Computed values

crystal & space group & theory & remark & result \\
\hline
N$_6$NbTaZn$_4$ & C2 & r²SCAN+rVV10 & - & unit-cell volume (24 atoms) 294.6 Å³ \\
Ga$_2$Ni$_4$VZr & P4/mmm & r²SCAN & - & unit-cell volume 103.3 Å³; number of atoms in the cell 8 \\
MoSe$_4$W & Pm & PBE+D3(BJ) & - & unit-cell volume 242.2 Å³; number of formula units Z 2 \\
Ag$_3$BaLa & Cmcm & r²SCAN & - & unit-cell volume (Z = 4) 585.2 Å³ \\
β-tin Ge & I41/amd & vdW-DF3-opt2 & - & unit-cell volume (4 atoms) 75.94 Å³ \\
orthorhombic barium calcium titanium oxide (BaCaTi2O6) & Amm2 & GGA-PBEsol & - & unit-cell volume 241.2 Å³; number of formula units Z 2; volume per atom 12.06 Å³ \\
O$_2$SSnTi & P4/mmm & LDA & - & unit-cell volume 72.00 Å³; number of atoms in the cell 5 \\
Ba$_2$Ge$_3$Zn$_5$ & Ibam & r²SCAN & - & unit-cell volume (Z = 4) 861.2 Å³ \\
RhSbO4 & P21/c & r²SCAN+rVV10 & - & unit-cell volume 133.2 Å³; number of formula units Z 2 \\
KNa2GaH6 & Fm-3m & GGA-PBEsol & - & unit-cell volume (Z = 4) 565.5 Å³ \\
Re$_3$S$_3$Se$_2$Te & P3m1 & rev-vdW-DF2 & - & unit-cell volume 175.7 Å³; number of formula units Z 1 \\
NbNiTi & Ima2 & GGA-PBEsol & - & unit-cell volume 176.7 Å³; number of atoms in the cell 12; volume per atom 14.73 Å³ \\
HfMoGe & Pnma & PET-OMat-S (machine-learned potential) & - & unit-cell volume (12 atoms) 207.3 Å³ \\
NTiV & P4/nmm & vdW-DF3-opt2 & - & unit-cell volume (Z = 2) 65.50 Å³ \\
Ca$_3$FeO$_4$ & Pmmm & r²SCAN & - & unit-cell volume 105.7 Å³; number of atoms in the cell 8 \\
Sr2NH & R-3m & GGA-PBEsol & - & unit-cell volume (hexagonal axes) 231.2 Å³; number of atoms in the cell 12; volume per atom 19.27 Å³ \\
Mn$_4$Ni$_4$PtZn & R$\bar{3}$m & r²SCAN & - & unit-cell volume (hexagonal axes) 385.5 Å³; number of atoms in the cell 30 \\
C$_2$OTi$_3$ & C2/m & CHGNet 0.3.0 (machine-learned potential) & - & unit-cell volume 244.5 Å³; number of atoms in the cell 24; volume per atom 10.19 Å³ \\
O$_9$P$_3$V & Cc & r²SCAN+U & - & unit-cell volume 647.4 Å³; number of atoms in the cell 52; volume per atom 12.45 Å³ \\
Al$_2$AsSb & P3m1 & GGA-PBE & doubtful & unit-cell volume (4 atoms) 107.2 Å³ \\
CN & Pnnm & GGA-PBEsol & - & unit-cell volume 49.01 Å³; number of formula units Z 4 \\
AgCuF7 & Imma & GGA-PBE & - & unit-cell volume 569.5 Å³; number of atoms in the cell 36 \\
HgNpO$_4$ & Cmmm & r²SCAN+U & - & unit-cell volume 187.0 Å³; number of formula units Z 2 \\
BiInNiPd & P4mm & GGA-PBEsol & - & unit-cell volume 74.71 Å³; number of formula units Z 1 \\
NbSi$_4$Ti$_2$V & Pmmm & GGA-PBE & - & unit-cell volume (8 atoms) 117.6 Å³ \\
SrZn & Pnma & r²SCAN+rVV10 & - & unit-cell volume 246.7 Å³; number of formula units Z 4 \\
RuPt & P4/mmm & LDA & - & unit-cell volume (2 atoms) 27.68 Å³; volume per atom 13.84 Å³ \\
CHf$_4$N$_3$ & Cmmm & r²SCAN+SOC & - & unit-cell volume 188.7 Å³; number of atoms in the cell 16 \\
C$_5$HfScW$_3$ & Pmn2$_1$ & r²SCAN & - & unit-cell volume (Z = 2) 219.2 Å³ \\
InSe$_2$Tl & Cmc2$_1$ & optB86b-vdW & - & unit-cell volume (Z = 4) 501.1 Å³ \\
Ga$_2$SeTe & P6$_3$mc & vdW-DF-C09 & - & unit-cell volume 221.5 Å³; number of formula units Z 2 \\
ZnVF6 & R-3m & GGA-PBEsol & - & unit-cell volume (hexagonal axes) 260.4 Å³; number of formula units Z 3 \\